Calculated properties

r²SCAN with HSE06 band edges predicts that a Mo_V center in GaVO₄ [Cmcm] (remark: further charges may be stable) has an unpaired electron count at charge +1 of 0.00 and an unpaired electron count at charge 0 of 1.
r²SCAN with HSE06 band edges predicts that a Si_As center in boron subarsenide (B₆As) has an unpaired electron count at charge 0 of 1 and an unpaired electron count at charge -1 of 0.00.
r²SCAN with HSE06 band edges predicts that a Mn_Ge center in CdGeP₂ chalcopyrite has an unpaired electron count at charge +1 of 2, an unpaired electron count at charge 0 of 3, an unpaired electron count at charge -1 of 4 and an unpaired electron count at charge -2 of 5.
r²SCAN with HSE06 band edges predicts that a Mgᵢ center in ordered MgSe₀.₂S₀.₈ [I4/mmm] (remark: further charges may be stable) has an unpaired electron count at charge +2 of 0.00 and an unpaired electron count at charge +1 of 1.
r²SCAN with HSE06 band edges predicts that Zr on La's site in La3CuO2S3 [Pnma] (site 4c at 0.29 0.25 0.39) (remark: further charges may be stable) has an unpaired electron count at charge +1 of 0.00 and an unpaired electron count at charge 0 of 1.
r²SCAN with HSE06 band edges gives Eu on Ba's site in tetragonal BaTiO3 [P4mm] (remark: By its imaginary polar vibration the perfect crystal would distort at 0 K, and these numbers are for the undistorted form) an unpaired electron count at charge +1 of 6, an unpaired electron count at charge 0 of 7 and an unpaired electron count at charge -1 of 8.
r²SCAN+rVV10 with HSE06 band edges predicts that Bi on O's site in Ca4Bi2O [I4/mmm] has an unpaired electron count at charge +3 of 0.00, an unpaired electron count at charge +1 of 0.00, an unpaired electron count at charge 0 of 1 and an unpaired electron count at charge -1 of 0.00.
r²SCAN with HSE06 band edges gives a La_Ca center in Ca₂V₂O₇ [C2/m] (remark: further charges may be stable) an unpaired electron count at charge +1 of 0.00 and an unpaired electron count at charge 0 of 1.